formula	symmetry	method	result
AgHfBS4	Cmcm, no. 63	r2SCAN meta-GGA	conventional cell volume 518.8 Å³; number of formula units Z 4
BeAg2SnTe4	I-4, no. 82	HISS+SOC	cell volume V (16 atoms) 480.9 Å³
B2AsSb	P-4m2, no. 115	PBE+D4	unit-cell volume 62.49 Å³; number of formula units Z 1
rock-salt BaSe	Fm-3m	r2SCAN+rVV10	cell volume V 288.6 Å³; number of atoms in the cell 8